Computed values

1. TaV2Se4S2 [No. 156]: r2SCAN+rVV10 crystallographic density D_x 5.88 g cm⁻³
2. ordered K0.25Na0.25Li0.5BeSb [No. 12]: DFT (PBEsol) speed of sound (shear waves, polycrystal) 2.431 km s⁻¹, Debye temperature derived from elastic moduli 293.4 K
3. CsMnBr3 [No. 221]: HSE06 hybrid DFT electron effective mass m* 0.27 m_0
4. Cs2SrPa2O7 [No. 139]: r2SCAN meta-GGA Pa–O nearest-neighbor distance 2.03 Å, Sr–O nearest-neighbor distance 2.88 Å, Cs–O nearest-neighbor distance 3.10 Å